Calculated properties

r²SCAN+rVV10 gives BaSrTe2 in R-3m a pressure derivative of the band gap of -64.9 meV/GPa, a calculated band gap volume deformation potential of 2.23 eV, a calculated direct band gap deformation potential ∂E_g,dir/∂ln V of 1.92 eV and a bulk modulus B of 34.4 GPa. r²SCAN+U gives Mn2Ti3Sn(PO4)6 in R3 a pressure derivative of the band gap of -2.3 meV/GPa, a calculated band gap volume deformation potential of 0.31 eV, a calculated direct band gap deformation potential ∂E_g,dir/∂ln V of -0.08 eV, a d ln M/d ln V of 0.09 and a bulk modulus B of 137 GPa. r²SCAN+rVV10 gives C8H6AgN3 in P21/c a pressure derivative of the band gap of -141 meV/GPa, a calculated band gap volume deformation potential of 2.15 eV and a bulk modulus B of 15.3 GPa. r²SCAN+U predicts that NiScF6 in R-3 has a pressure derivative of the band gap of -27.6 meV/GPa, a calculated band gap volume deformation potential of 0.52 eV, a calculated direct band gap deformation potential ∂E_g,dir/∂ln V of 0.60 eV, a d ln M/d ln V of -0.01 and a bulk modulus B of 18.9 GPa.